Simulation summary

rhombohedral Ca₃Ag₆As₄S₁₂ [#146] by r2SCAN → unit cell volume (hexagonal axes, Z = 3) 1892 Å³
Lu3Pt2NiBi3 [Imm2] by PET-OMat-S (machine-learned potential) → unit cell volume (Z = 2) 428.0 Å³
monoclinic Cd₄MgBeS₂Se₄ [#8] by PBEsol → unit cell volume (Z = 2) 589.3 Å³
triclinic NbTe₂Br₂ [#2] by r2SCAN+D3(BJ) → unit cell volume 295.0 Å³, number of formula units Z 2
rhombohedral AgAl [#166] by PET-MAD-S 1.6 (machine-learned potential) → unit cell volume (hexagonal axes) 99.00 Å³, number of atoms in the cell 6
cubic LaPbAlSnO₆ [#216] by PBE → unit cell volume (40 atoms) 499.6 Å³
L12 Ni₃Si by GFN1-xTB (tight binding) → unit cell volume 50.63 Å³, number of atoms in the cell 4
monoclinic Ba₃Cu₄As₄ [#12] by r2SCAN → unit cell volume 522.1 Å³, number of formula units Z 2, volume per atom 23.73 Å³
Cd2Sc3InO8 [R-3m] by r2SCAN → unit cell volume (hexagonal axes, Z = 3) 556.4 Å³
tetragonal Ag₂MgF₄ [#139] by r2SCAN → unit cell volume (14 atoms) 184.9 Å³
MgGe3O6 [P312] by r2SCAN → unit cell volume 123.3 Å³, number of atoms in the cell 10
trigonal Rb₃AgCu₂F₉ [#164] by r2SCAN → unit cell volume (Z = 1) 218.6 Å³